{"formula": "Ce3CuSiS7", "sg": "P63", "xc": "r2SCAN shifted to the HSE06 gap", "refractive index at 589 nm (E ⊥ c)": 2.49, "nc(589 nm)": 2.43}
{"formula": "CaIrB2O6", "sg": "R-3, no. 148", "xc": "r2SCAN shifted to the HSE06 gap", "refractive index at 589 nm (E ⊥ c)": 1.73, "nc(589 nm)": 1.63}
{"formula": "FeLi2GeO4", "sg": "Pmn21, no. 31", "xc": "r2SCAN+U shifted to the HSE06 gap", "refractive index along the a axis at 589 nm": 1.81, "RI at 589 nm (along b)": 1.80, "nc(589 nm)": 1.81}
{"formula": "C10H14N8O5", "sg": "Pmmn, no. 59", "xc": "r2SCAN+rVV10 shifted to the HSE06 gap", "refractive index along the a axis at 589 nm": 1.74, "RI at 589 nm (along b)": 1.70, "nc(589 nm)": 1.66}
{"formula": "NaTlSe", "sg": "Pnma", "xc": "r2SCAN+rVV10 shifted to the HSE06 gap", "refractive index along the a axis at 589 nm": 3.38, "RI at 589 nm (along b)": 3.50, "nc(589 nm)": 3.68}
{"formula": "C13H13NO2S", "sg": "P-1, no. 2", "xc": "r2SCAN+rVV10 shifted to the HSE06 gap", "refractive index at 589 nm for light polarized at 16° to a": 1.56, "n (λ = 589 nm, E at 34° to b)": 1.86, "refractive index (589 nm, 47° from c)": 2.22}
{"formula": "C16H20O3S", "sg": "Cc, no. 9", "xc": "r2SCAN+rVV10 shifted to the HSE06 gap", "RI at 589 nm (along b)": 1.69, "refractive index at 589 nm for light polarized at 13° to a": 1.72, "refractive index (589 nm, 19° from c)": 2.03}
{"formula": "MgNa2Si5O12 pyroxene", "xc": "r2SCAN shifted to the HSE06 gap", "refractive index at 589 nm for light polarized at 29° to a": 1.63, "RI at 589 nm (along b)": 1.63, "refractive index (589 nm, 14° from c)": 1.64}
{"formula": "MgLiKBr4", "sg": "P21/m, no. 11", "xc": "r2SCAN+rVV10 shifted to the HSE06 gap", "RI at 589 nm (along b)": 1.72, "refractive index (589 nm, 16° from c)": 1.73, "refractive index at 589 nm for light polarized at 28° to a": 1.74}
{"formula": "RbCsSb2Se4", "sg": "C2, no. 5", "xc": "r2SCAN+rVV10 shifted to the HSE06 gap", "RI at 589 nm (along b)": 2.25, "refractive index at 589 nm for light polarized at 15° to a": 2.60, "refractive index (589 nm, 15° from c)": 3.37}
{"formula": "Mg3WO6", "sg": "R-3", "xc": "r2SCAN shifted to the HSE06 gap", "refractive index at 589 nm (E ⊥ c)": 2.04, "nc(589 nm)": 2.02}
{"formula": "MoYN3", "sg": "P21/m, no. 11", "xc": "r2SCAN shifted to the HSE06 gap", "refractive index at 589 nm for light polarized at 42° to a": 2.80, "RI at 589 nm (along b)": 2.91, "refractive index (589 nm, 22° from c)": 3.07}